Calculated properties

formula	symmetry	theory	DMC cohesive energy [eV/atom]
tetragonal Mg₄ScPS₄	I4/m, #87	diffusion Monte Carlo on cohesion (with LDA's fixed nodes)	4.13
ScPS4	C2/m	diffusion Monte Carlo on cohesion (with LDA's fixed nodes)	4.21
hexagonal Al₃BC₃	P6₃/mmc, #194	diffusion Monte Carlo on cohesion (with LDA's fixed nodes)	5.86
rhombohedral Ba₆MgF₁₄	R3̄, #148	diffusion Monte Carlo on cohesion (with LDA's fixed nodes)	5.24
orthorhombic Cs₃SI	Pnma, #62	diffusion Monte Carlo on cohesion (with LDA's fixed nodes)	2.76
LiAsN2	I-42d	diffusion Monte Carlo on cohesion (with LDA's fixed nodes)	3.89